L12 Pt3Sc, +4.5% strain along [001], no Poisson relaxation by DFT-PBEsol → (ρλ)_ab 10.25 10⁻¹⁶ Ω m², product of resistivity and electron mean free path along the c direction 10.95 10⁻¹⁶ Ω m², ΔE vs. the undeformed cell 29.81 meV per atom, uniaxial tensile stress (negative in compression) 13.00 GPa
TiTaC in R3m by DFT-r2SCAN → (ρλ)_ab 11.77 10⁻¹⁶ Ω m², product of resistivity and electron mean free path along the c direction 7.704 10⁻¹⁶ Ω m²
C2MoTaV in R3m by DFT-PBEsol → (ρλ)_ab 8.546 10⁻¹⁶ Ω m², product of resistivity and electron mean free path along the c direction 6.983 10⁻¹⁶ Ω m², isotropic Poisson ratio (VRH) 0.281, vL (polycrystal) 6.798 km s⁻¹, polycrystalline transverse sound velocity 3.751 km s⁻¹, Debye temperature derived from elastic moduli 555.5 K
In in I4/mmm, +0.5% biaxial strain in the (001) plane by DFT (LDA) → (ρλ)_ab 6.856 10⁻¹⁶ Ω m², product of resistivity and electron mean free path along the c direction 7.505 10⁻¹⁶ Ω m²